Calculated properties

* strontium rhodium antimonide Sr₃Rh₄Sb₄ [I4̄3m]: r²SCAN plasma frequency 2.00 eV, rms Fermi velocity 3.04 ×10⁵ m/s, resistivity times mean free path 41.0 ×10⁻¹⁶ Ω m², spin polarisation of current 95 %
* Ge3Se2I2 [C2/m]: r²SCAN+rVV10 mean Bader charge (Ge) 0.73 e, mean Bader charge (Se) -0.71 e, mean Bader charge (I) -0.38 e
* C₂₂H₁₃F [P2₁]: r²SCAN+rVV10 field gradient Vzz (F) 27.4 ×10²¹ V/m², field gradient's asymmetry (F) 0.20
* Rb₄SiO₄ [I4̄]: r²SCAN density 3.84 g/cm³, cohesive energy 4.19 eV/atom
* intermetallic LaIrPtGa₂ [P4/nmm]: r²SCAN plasma frequency 3.95 eV, rms Fermi velocity 4.90 ×10⁵ m/s, resistivity times mean free path 16.6 ×10⁻¹⁶ Ω m², lowest plasma frequency 3.28 eV, highest plasma frequency 4.25 eV, resistivity times mean free path along best axis 14.2 ×10⁻¹⁶ Ω m²
* fcc Ag (100) grown on cubic Ag₃PO₄ (110): r²SCAN+rVV10 (remark: this method failed a lab check: work of separation) work of separation 1.46 J/m²
* EuMoO4F [P21/c]: r²SCAN shifted to the HSE06 gap refractive index at 589 nm (at 11° from a) 1.89, refractive index at 589 nm (at 34° from c) 1.93, refractive index at 589 nm (along b) 1.94
* F-43m CuI(110) on Fd-3m MgSc2S4(110): r²SCAN+rVV10 with HSE06 band edges valence offset (film less substrate) 1.51 eV, conduction offset (film less substrate) 1.46 eV